DFT results

According to r²SCAN, alpha-CNa2O3 has a formation energy relative to the convex hull of 27 meV per atom, a cohesive energy Ec of 4.90 eV atom⁻¹ and a D_calc of 2.44 g/cc. In experiments on CNa2O3 (C2/m), the cohesive energy is 2809.5 kJ/mol (enthalpy of atomisation at 298.15 K) and the density is 2.53 g/cm³ (293 to 298 K).
At the r²SCAN level, Li2NbRu2Si2Ta (P-4m2, tetragonal) shows a formation energy relative to the convex hull of 0.0 meV per atom, a cohesive energy Ec of 5.49 eV atom⁻¹, a D_calc of 8.35 g/cc and a formation energy with SOC of -0.559 eV atom⁻¹.
At the r2SCAN+rVV10 level, Ag2BaCl6Pb (R3, rhombohedral) shows a formation energy relative to the convex hull of 70 meV per atom, a cohesive energy Ec of 3.50 eV atom⁻¹, a D_calc of 4.64 g/cc and a formation energy with SOC of -1.514 eV atom⁻¹.
According to r²SCAN, Li6O7Ti2 (P-1, triclinic) has a formation energy relative to the convex hull of 0.0 meV per atom, a cohesive energy Ec of 5.28 eV atom⁻¹ and a D_calc of 3.01 g/cc.